| Compound | Symmetry | System | Method | Remark | Result |
|---|---|---|---|---|---|
| MgHg₃S₄ (magnesium mercury sulfide) | P4̄3m | - | BLYP | - | ν_VRH 0.330; longitudinal sound velocity v_l (polycrystalline) 3.396 km s⁻¹; transverse elastic wave velocity in the polycrystal 1.709 km s⁻¹; Debye temperature derived from elastic moduli 189.1 K |
| Br₆Cs₂Ge | Fm3̄m | - | PBEsol | - | ν_VRH 0.266; longitudinal sound velocity v_l (polycrystalline) 2.066 km s⁻¹; transverse elastic wave velocity in the polycrystal 1.167 km s⁻¹; Debye temperature derived from elastic moduli 119.8 K |
| Na2O | Fm-3m | - | LDA | - | ν_VRH 0.237; longitudinal sound velocity v_l (polycrystalline) 6.409 km s⁻¹; transverse elastic wave velocity in the polycrystal 3.761 km s⁻¹; Debye temperature derived from elastic moduli 525.0 K |
| Pd₃Se₄ (palladium selenide) | Fd3̄m | with the lattice vectors of Mn₃Se₄ | PBEsol | - | ν_VRH 0.445; longitudinal sound velocity v_l (polycrystalline) 4.245 km s⁻¹; transverse elastic wave velocity in the polycrystal 1.333 km s⁻¹; Debye temperature derived from elastic moduli 166.9 K |
| NbOsAs (niobium osmium arsenide) | F4̄3m | - | PBEsol | - | ν_VRH 0.346; longitudinal sound velocity v_l (polycrystalline) 5.278 km s⁻¹; transverse elastic wave velocity in the polycrystal 2.560 km s⁻¹; Debye temperature derived from elastic moduli 329.1 K |
| LiTCB | P4̄3m | - | WC | - | ν_VRH 0.413; longitudinal sound velocity v_l (polycrystalline) 5.538 km s⁻¹; transverse elastic wave velocity in the polycrystal 2.133 km s⁻¹; Debye temperature derived from elastic moduli 279.8 K |
| Sr₃GaO (strontium gallium oxide) | Pm3̄m | - | PBEsol | - | ν_VRH 0.277; longitudinal sound velocity v_l (polycrystalline) 4.040 km s⁻¹; transverse elastic wave velocity in the polycrystal 2.244 km s⁻¹; Debye temperature derived from elastic moduli 251.1 K |
| InFe3Ir4O14 | R-3m | - | PBEsol | not the ground state | ν_VRH 0.307; longitudinal sound velocity v_l (polycrystalline) 5.769 km s⁻¹; transverse elastic wave velocity in the polycrystal 3.046 km s⁻¹; Debye temperature derived from elastic moduli 461.9 K |
| KBiHf₂O₆ (potassium bismuth hafnium oxide) | R3 | - | r²SCAN | doubtful: two programs disagree under PBEsol | ν_VRH 0.221; longitudinal sound velocity v_l (polycrystalline) 5.096 km s⁻¹ |
| ScInCdSe3 | Cmcm | - | HSE06 | - | ν_VRH 0.282; longitudinal sound velocity v_l (polycrystalline) 2.452 km s⁻¹; transverse elastic wave velocity in the polycrystal 1.350 km s⁻¹; Debye temperature derived from elastic moduli 149.0 K |